First-principles data

With r2SCANh+SOC, we obtain for ordered Pb₂SnS₁.₅Se₁.₅ (space group Cm) (remark: doubtful) a calculated E_gap of 0.60 eV.